Computed values

At the r²SCAN with HSE06 band edges level, P on the Ge site in chalcopyrite MgGeP₂ shows a zero-phonon line for hole capture in charge state 0 of 1.75 eV, a Franck-Condon shift d_FC for capture of a hole by a center of charge 0 of 0.38 eV, a mean phonon energy of the q → q + 1 hole-capture transition with q = 0 of 29 meV, a lower bound on the HR factor for hole capture at charge 0 of 13.2, a crossing-point barrier for nonradiative multiphonon hole capture by the center in charge state 0 of 1.24 eV and a luminescence band maximum for radiative capture of a hole by the defect with charge 0 of 1.37 eV.

At the r²SCAN+rVV10 with HSE06 band edges level, a Se self-interstitial in CaGa₂Se₄ [I422, no. 97] shows a ZPL (e⁻ capture at q = +2) of 1.34 eV, a reorganization energy for electron capture by the q = +2 defect of 0.86 eV, an average vibrational quantum for electron capture by a centre of charge +2 of 12 meV, a S (Huang–Rhys, lower bound) for e⁻ capture at q = +2 of 74.4 and a classical barrier for electron capture by multiphonon emission at a center of charge +2 of 0.07 eV.

At the r²SCAN with HSE06 band edges level, F on O's site in Y2Mo3O12 [P-421m] (site 8f at 0.04 0.81 0.1) shows a zero-phonon line for hole capture in charge state 0 of 4.20 eV, a Franck-Condon shift d_FC for capture of a hole by a center of charge 0 of 1.13 eV, a mean phonon energy of the q → q + 1 hole-capture transition with q = 0 of 86 meV, a lower bound on the HR factor for hole capture at charge 0 of 13.2, a crossing-point barrier for nonradiative multiphonon hole capture by the center in charge state 0 of 2.08 eV and a luminescence band maximum for radiative capture of a hole by the defect with charge 0 of 3.07 eV.

At the r²SCAN with HSE06 band edges level, an Ag vacancy defect in AgAlO₂ [Pna2₁, no. 33] (remark: further charges may be stable) shows a ZPL (e⁻ capture at q = 0) of 1.19 eV, a reorganization energy for electron capture by the q = 0 defect of 1.03 eV, an average vibrational quantum for electron capture by a centre of charge 0 of 53 meV, a S (Huang–Rhys, lower bound) for e⁻ capture at q = 0 of 19.3 and a classical barrier for electron capture by multiphonon emission at a center of charge 0 of 0.01 eV.

At the r²SCAN with HSE06 band edges level, Sc replacing Hf in Ag₃HfF₇ [Cm, no. 8] (remark: further charges may be stable; Its formation energy is below zero at every Fermi level, so either the crystal takes up this defect in bulk, or a competing phase that would limit it isn't listed) shows a ZPL (e⁻ capture at q = 0) of 1.45 eV, a reorganization energy for electron capture by the q = 0 defect of 1.32 eV, an average vibrational quantum for electron capture by a centre of charge 0 of 42 meV and a classical barrier for electron capture by multiphonon emission at a center of charge 0 of 0.00 eV.

According to r²SCAN with HSE06 band edges, N replacing O in LiNbO3-type LiTaO₃ has a ZPL (e⁻ capture at q = 0) of 3.27 eV, a reorganization energy for electron capture by the q = 0 defect of 1.35 eV, an average vibrational quantum for electron capture by a centre of charge 0 of 61 meV, a S (Huang–Rhys, lower bound) for e⁻ capture at q = 0 of 22.2, a classical barrier for electron capture by multiphonon emission at a center of charge 0 of 0.69 eV and a PL band maximum ħω_max for radiative capture of a CBM electron in charge state 0 of 1.92 eV.

According to r²SCAN+rVV10 with HSE06 band edges, a Sb vacancy defect in Ca₂Sb₂S₅ [P2₁/c, no. 14] (site 4e at 0.12 0.74 0.57) has a ZPL (e⁻ capture at q = +1) of 1.25 eV and a classical barrier for electron capture by multiphonon emission at a center of charge +1 of 0.01 eV.

According to r²SCAN with HSE06 band edges, Sb on Mg's site in Mg4Sb2O9 [P-3c1] (site 4d at 1/3 2/3 0.02) (remark: further charges may be stable) has a zero-phonon line for hole capture in charge state +1 of 2.85 eV, a Franck-Condon shift d_FC for capture of a hole by a center of charge +1 of 0.91 eV, a mean phonon energy of the q → q + 1 hole-capture transition with q = +1 of 69 meV, a lower bound on the HR factor for hole capture at charge +1 of 13.1, a crossing-point barrier for nonradiative multiphonon hole capture by the center in charge state +1 of 1.03 eV and a luminescence band maximum for radiative capture of a hole by the defect with charge +1 of 1.94 eV.